First-principles data

r2SCAN meta-GGA gives Sc₃ZrC₃O [R3̄m] a shear modulus of 76 GPa and an elastic modulus of 191 GPa.